Simulation summary

When Al5N4Sb (I-4m2) is calculated with r²SCAN-L, the heat of formation is -1.05 eV per atom.
When In₄NP₂As (R3m) (at 6 GPa) is calculated with PBEsol, the lowest q = 0 optical phonon frequency ν_opt (minus sign if imaginary) is 27.40 cm⁻¹.
We ran r2SCAN on BaPtI6 (R-3) (no spin) and found that its heat of formation is -0.86 eV per atom.
We ran HSE06 on a vacancy of Ga next to interstitial F in wurtzite GaN (P63mc) (remark: v_Ga–F_i can rearrange into a lower defect) and found that its metastable charge-state transition level (-2/-3) referenced to the VBM is 2.99 eV and its metastable charge-state transition level (-2/-3) under the CBM is 0.21 eV.
When Co₃TiS₅ (C2/m) is calculated with r²SCAN+rVV10, the average volume per atom is 15.0 Å3/atom.
When CsAlGeO4 (Imm2) is calculated with r²SCAN shifted to the HSE06 gap, the long-wavelength limit of the optical refractive index n∞ is 1.61, the high-frequency dielectric constant ε∞ is 2.60, the real part of the complex refractive index at 589 nm is 1.63, the birefringence Δn at long wavelengths is 0.008, the birefringence at 589 nm is 0.009 and the νd is 59.
We ran r²SCAN+rVV10 on Ba4TaP4 (P42/nmc) (remark: metallic, and in good metals electrons carry most of the heat) and found that its bulk/shear modulus ratio is 2.51, its compressional wave velocity is 3.70 km s⁻¹, its sound velocity vT (shear mode) is 1.89 km s⁻¹, its average speed of sound is 2.12 km s⁻¹, its Debye temperature TD is 198 K and its κL,min is 0.41 W/mK.
When a Sc(0001) contact to single-layer MoSSe (Se side down) is calculated with r²SCAN+rVV10 (remark: the sheet didn't stay whole), the unrelaxed work of separation W_sep is 2.29 J m⁻², the interface distance d is 2.02 angstrom, the WF of the contact is 3.86 eV and the vacuum-level shift ΔE_vac upon sheet adsorption is 1.14 eV.
When FrRbSe₂ (P-62m) is calculated with r²SCAN+rVV10, the average volume per atom is 42.6 Å3/atom.
We ran r2SCAN on La₂Al₂Ge (Cmcm) and found that its a is 4.164 angstrom, its b is 27.00 angstrom, its c-axis length is 4.608 angstrom, its ρ_calc is 5.184 g cm⁻³, its mean distance to the closest neighbouring atom is 2.850 angstrom and its minimum distance between any two atoms is 2.568 angstrom.
We ran r²SCAN+U on Al₃CrO₆ (R3) and found that its stiffness coefficient c15 is 21.8 GPa.
When a dilute B solute on Si's site in Ti4GeSi7 (P-1) is calculated with r2SCAN, the solution enthalpy at the solid solubility limit is 1.27 eV and the ΔV is -7.0 Å³ per solute atom.